DFT results

## CdBeTe2 in Cm, holes
r2SCAN + SOC results
peak thermoelectric power factor per relaxation time at room temperature for a thermopower magnitude of 100 μV/K or more: 3.3 ×10¹⁰ W/(m K² s)
peak thermoelectric power factor per relaxation time at 600 K for a thermopower magnitude of 100 μV/K or more: 16 ×10¹⁰ W/(m K² s)

## InAgTe₂ in I4̄2d, conduction electrons
HSE06 + SOC results
largest ratio of power factor to scattering time at room temperature: 1.1 ×10¹⁰ W/(m K² s)
largest ratio of power factor to scattering time at 600 K: 2.9 ×10¹⁰ W/(m K² s)
largest ratio of power factor to scattering time at 900 K: 7.0 ×10¹⁰ W/(m K² s)

## Ti₃Zn₂O₈ in C2/m, holes in the valence band
r2SCAN + SOC results
largest ratio of power factor to scattering time at room temperature: 20 ×10¹⁰ W/(m K² s)
largest ratio of power factor to scattering time at 600 K: 31 ×10¹⁰ W/(m K² s)
largest ratio of power factor to scattering time at 900 K: 34 ×10¹⁰ W/(m K² s)

## TiInCuS₄ in Imma, conduction electrons
r2SCAN + SOC results
remark: The undoped crystal's own electrons and holes change the coefficient by 10 μV/K or more up to 10¹⁹ per cm³ at 300 K, up to 10²⁰ at 600 K and up to 10²⁰ at 900 K, and the second set's often at heavier doping and lower temperature too. Those values, of which some even have their sign reversed, hang on the gap, and on giving electrons and holes the same relaxation time. r2SCAN can close a real gap. HSE06 gives these bands a gap of 0.58 eV
peak thermoelectric power factor per relaxation time at room temperature for a thermopower magnitude of 100 μV/K or more: 4.4 ×10¹⁰ W/(m K² s)

## double perovskite TiZnLa₂O₆, conduction electrons
HSE06 + SOC results
largest ratio of power factor to scattering time at room temperature: 9.9 ×10¹⁰ W/(m K² s)
largest ratio of power factor to scattering time at 600 K: 14 ×10¹⁰ W/(m K² s)
largest ratio of power factor to scattering time at 900 K: 14 ×10¹⁰ W/(m K² s)

## AgHg2AlTe4 in I-42m, electrons
HSE06 + SOC results
largest ratio of power factor to scattering time at room temperature: 1.9 ×10¹⁰ W/(m K² s)
largest ratio of power factor to scattering time at 600 K: 7.0 ×10¹⁰ W/(m K² s)
largest ratio of power factor to scattering time at 900 K: 15 ×10¹⁰ W/(m K² s)

## HgAg₂GeSe₂S₂ in Fmm2, holes in the valence band
r2SCAN + SOC results
remark: The undoped crystal's own electrons and holes change the coefficient by 10 μV/K or more up to 10¹⁸ per cm³ at 300 K, up to 10¹⁹ at 600 K and up to 10²⁰ at 900 K, and the second set's often at heavier doping and lower temperature too. Those values, of which some even have their sign reversed, hang on the gap, and on giving electrons and holes the same relaxation time. r2SCAN usually makes a gap too narrow. HSE06 gives these bands a gap of 0.82 eV
largest ratio of power factor to scattering time at room temperature: 20 ×10¹⁰ W/(m K² s)
largest ratio of power factor to scattering time at 600 K: 44 ×10¹⁰ W/(m K² s)
largest ratio of power factor to scattering time at 900 K: 62 ×10¹⁰ W/(m K² s)

## DyLiS₂ in R3̄m, conduction electrons
HSE06 results
largest ratio of power factor to scattering time at room temperature: 11 ×10¹⁰ W/(m K² s)
largest ratio of power factor to scattering time at 600 K: 31 ×10¹⁰ W/(m K² s)
largest ratio of power factor to scattering time at 900 K: 55 ×10¹⁰ W/(m K² s)

## Sr₃YB₃O₉ in R3̄, conduction electrons
HSE06 + SOC results
largest ratio of power factor to scattering time at room temperature: 3.0 ×10¹⁰ W/(m K² s)
largest ratio of power factor to scattering time at 600 K: 7.9 ×10¹⁰ W/(m K² s)
largest ratio of power factor to scattering time at 900 K: 13 ×10¹⁰ W/(m K² s)

## NbCa₂N₃ in C2/c, conduction electrons
HSE06 + SOC results
largest ratio of power factor to scattering time at room temperature: 6.8 ×10¹⁰ W/(m K² s)
largest ratio of power factor to scattering time at 600 K: 18 ×10¹⁰ W/(m K² s)
largest ratio of power factor to scattering time at 900 K: 33 ×10¹⁰ W/(m K² s)

## Ag2MgSnTe4 in I-4, holes
r2SCAN + SOC results
remark: The undoped crystal's own electrons and holes change the coefficient by 10 μV/K or more up to 10¹⁸ per cm³ at 600 K and up to 10¹⁹ at 900 K, and the second set's often at heavier doping and lower temperature too. Those values, of which some even have their sign reversed, hang on the gap, and on giving electrons and holes the same relaxation time. r2SCAN usually makes a gap too narrow. HSE06 gives these bands a gap of 0.89 eV
largest ratio of power factor to scattering time at room temperature: 5.7 ×10¹⁰ W/(m K² s)
largest ratio of power factor to scattering time at 600 K: 18 ×10¹⁰ W/(m K² s)
largest ratio of power factor to scattering time at 900 K: 33 ×10¹⁰ W/(m K² s)

## BaPdF4 in I4/mcm, holes
HSE06 + SOC results
remark: The holes are so heavy that they may hop rather than move in bands, which the calculation assumes
largest ratio of power factor to scattering time at room temperature: 6.4 ×10¹⁰ W/(m K² s)
largest ratio of power factor to scattering time at 600 K: 4.1 ×10¹⁰ W/(m K² s)
largest ratio of power factor to scattering time at 900 K: 2.9 ×10¹⁰ W/(m K² s)

## Al2AsP in P-4m2, electrons
r2SCAN + SOC results
peak thermoelectric power factor per relaxation time at room temperature for a thermopower magnitude of 100 μV/K or more: 2.3 ×10¹⁰ W/(m K² s)
peak thermoelectric power factor per relaxation time at 600 K for a thermopower magnitude of 100 μV/K or more: 10 ×10¹⁰ W/(m K² s)
peak thermoelectric power factor per relaxation time at 900 K for a thermopower magnitude of 100 μV/K or more: 27 ×10¹⁰ W/(m K² s)

## Cu₂CaS₂ in P3̄m1, conduction electrons
HSE06 + SOC results
peak thermoelectric power factor per relaxation time at room temperature for a thermopower magnitude of 100 μV/K or more: 1.9 ×10¹⁰ W/(m K² s)

## AsSe2 in C2/m, holes
r2SCAN + SOC results
remark: The undoped crystal's own electrons and holes change the coefficient by 10 μV/K or more up to 10¹⁹ per cm³ at 900 K, and the second set's often at heavier doping and lower temperature too. Those values hang on the gap, and on giving electrons and holes the same relaxation time. r2SCAN usually makes a gap too narrow. HSE06 gives these bands a gap of 1.06 eV
peak thermoelectric power factor per relaxation time at 600 K for a thermopower magnitude of 100 μV/K or more: 26 ×10¹⁰ W/(m K² s)

## Ba4Mg(CN2)4F2 in P21/c, holes
HSE06 + SOC results
largest ratio of power factor to scattering time at room temperature: 8.4 ×10¹⁰ W/(m K² s)
largest ratio of power factor to scattering time at 600 K: 12 ×10¹⁰ W/(m K² s)
largest ratio of power factor to scattering time at 900 K: 12 ×10¹⁰ W/(m K² s)

## α-BiB3O6 in C2, electrons
HSE06 + SOC results
largest ratio of power factor to scattering time at room temperature: 4.1 ×10¹⁰ W/(m K² s)
largest ratio of power factor to scattering time at 600 K: 11 ×10¹⁰ W/(m K² s)
largest ratio of power factor to scattering time at 900 K: 15 ×10¹⁰ W/(m K² s)

## AgBiS2 in R-3m, holes
r2SCAN + SOC results
remark: The undoped crystal's own electrons and holes change the coefficient by 10 μV/K or more up to 10¹⁹ per cm³ at 600 K and up to 10²⁰ at 900 K, and the second set's often at heavier doping and lower temperature too. Those values hang on the gap, and on giving electrons and holes the same relaxation time. r2SCAN usually makes a gap too narrow. HSE06 gives these bands a gap of 0.67 eV
largest ratio of power factor to scattering time at room temperature: 45 ×10¹⁰ W/(m K² s)
largest ratio of power factor to scattering time at 600 K: 120 ×10¹⁰ W/(m K² s)
largest ratio of power factor to scattering time at 900 K: 190 ×10¹⁰ W/(m K² s)

## AgBO₂ in C2/c, holes in the valence band
HSE06 + SOC results
largest ratio of power factor to scattering time at room temperature: 11 ×10¹⁰ W/(m K² s)
largest ratio of power factor to scattering time at 600 K: 29 ×10¹⁰ W/(m K² s)
largest ratio of power factor to scattering time at 900 K: 41 ×10¹⁰ W/(m K² s)

## norsethite BaMgC₂O₆ in R3̄m, conduction electrons
HSE06 + SOC results
peak thermoelectric power factor per relaxation time at room temperature for a thermopower magnitude of 100 μV/K or more: 6.6 ×10¹⁰ W/(m K² s)

## ZnK₂Te₂ in Ibam, holes in the valence band
r2SCAN + SOC results
largest ratio of power factor to scattering time at room temperature: 7.2 ×10¹⁰ W/(m K² s)
largest ratio of power factor to scattering time at 600 K: 16 ×10¹⁰ W/(m K² s)
largest ratio of power factor to scattering time at 900 K: 18 ×10¹⁰ W/(m K² s)

## 2H-NbLiS₂, holes in the valence band
r2SCAN + SOC results
remark: The undoped crystal's own electrons and holes change the coefficient by 10 μV/K or more up to 10¹⁸ per cm³ at 900 K, and the second set's often at heavier doping and lower temperature too. Those values hang on the gap, and on giving electrons and holes the same relaxation time. r2SCAN usually makes a gap too narrow. HSE06 gives these bands a gap of 1.14 eV
largest ratio of power factor to scattering time at room temperature: 4.0 ×10¹⁰ W/(m K² s)
largest ratio of power factor to scattering time at 600 K: 14 ×10¹⁰ W/(m K² s)
largest ratio of power factor to scattering time at 900 K: 29 ×10¹⁰ W/(m K² s)

## MgTe₂O₅ in Pbcn, conduction electrons
HSE06 + SOC results
peak thermoelectric power factor per relaxation time at room temperature for a thermopower magnitude of 100 μV/K or more: 7.2 ×10¹⁰ W/(m K² s)

## AuSm₃O₆ in P1̄, holes in the valence band
HSE06 results
largest ratio of power factor to scattering time at room temperature: 13 ×10¹⁰ W/(m K² s)
largest ratio of power factor to scattering time at 600 K: 30 ×10¹⁰ W/(m K² s)
largest ratio of power factor to scattering time at 900 K: 36 ×10¹⁰ W/(m K² s)